Simulation summary

BaMgAs2 (P-6m2); DFT-r2SCAN; volume of the conventional unit cell (Z = 1): 112.7 Å³; volume per atom: 28.18 Å³